Ba₅ScTi₄O₁₅ [Cm]
functional: r2SCAN
net magnetic moment μ: 0.04 μB/atom

Rb₃TlMn₂Br₉ [P3̄m1]
functional: r²SCAN+U+rVV10
net magnetic moment μ: 0.00 μB/atom

Gd₄Ga₂O₉ [P2₁/c]
functional: r2SCAN
net magnetic moment μ: 0.00 μB/atom

KCdAs [P4/nmm]
functional: r²SCAN+rVV10
net magnetic moment μ: 0.00 μB/atom

La5Fe3Al2 [I213]
functional: r2SCAN
net magnetic moment μ: 0.00 μB/atom

Co2Ge [P4/nmm], (001) surface, 5.8 Å film
functional: r2SCAN
net magnetic moment μ: 0.86 μB/atom

GeF4 [I-43m]
functional: r2SCAN
net magnetic moment μ: 0.00 μB/atom

C6H5O4N3 [P-1]
functional: r²SCAN+rVV10
net magnetic moment μ: 0.00 μB/atom

ordered ScGa₀.₇₅Al₀.₂₅ [Pmm2]
functional: r2SCAN
net magnetic moment μ: 0.09 μB/atom

Cu₂MgSiTe₄ [I4̄2m]
functional: HSEsol
net magnetic moment μ: 0.00 μB/atom

Y3Co2Si7 [Cmmm]
functional: r2SCAN
net magnetic moment μ: 0.00 μB/atom

Cu₃(PO₄)F₃ [R3]
functional: r2SCAN
net magnetic moment μ: 0.00 μB/atom

Pt2PdFe9 [P4/mmm], -1.5% uniaxial strain along [001], other dimensions held
functional: TM
net magnetic moment μ: 2.10 μB/atom

MgGa₂Te₄ [I4̄]
functional: r²SCAN+rVV10
net magnetic moment μ: 0.00 μB/atom

Cs₂CoMnS₄ [Fddd]
functional: r²SCAN+rVV10
net magnetic moment μ: 0.00 μB/atom

Mn₂Pt₉In [P4/mmm]
functional: r2SCAN
net magnetic moment μ: 0.76 μB/atom

MgNiN (110) surface [P4/mmm], 11.0 Å film
functional: PBEsol
net magnetic moment μ: 0.03 μB/atom

ordered Mg₀.₅Zn₀.₅Sb₂ [Pc]
functional: r2SCAN
net magnetic moment μ: 0.00 μB/atom

V₆InGe [Pm3̄]
functional: r2SCAN
net magnetic moment μ: 0.00 μB/atom

BaWC₂ [P1]
functional: r²SCAN+rVV10
remark: the magnetic order is undecided
net magnetic moment μ: 0.04 μB/atom

BaLaSbSe [R3m]
functional: HSE06
net magnetic moment μ: 0.00 μB/atom

brownmillerite Sr₂Fe₂O₅ [Pbcm], +0.8% uniaxial strain along [010]
functional: PBEsol
net magnetic moment μ: 0.90 μB/atom

K4PdO4 [I4/m]
functional: r2SCAN
net magnetic moment μ: 0.22 μB/atom

BaLa₂MnS₅ [I4/mcm]
functional: r2SCAN
net magnetic moment μ: 0.00 μB/atom